Calculated properties

Formula; Space group; Functional; Result
YB3O6; C2/c; r2SCAN; total magnetic moment per formula unit 0.00 μB
Ba2MnO4; I4/mmm; r2SCAN; magnetic moment 0.00 μB per formula unit
rhombohedral lanthanum tungsten nitride; -; r2SCAN; magnetic moment 0.00 μB/formula unit
MnFe8; I4/mmm; r2SCAN; total magnetic moment 16.90 μB per formula unit